Al7PAs2Sb4 (R3m, #160), at p = 4 GPa by HSE06 => relative change in volume ΔV/V0 -5.389 %
RhScTe (F-43m, #216), T/K = 600 by r²SCAN => third-order force as a percentage of the second-order force for classical thermal displacements 23, % of heat-carrying phonon scattering from 4ph processes 9, percent of lattice heat conduction due to interband phonon tunneling 1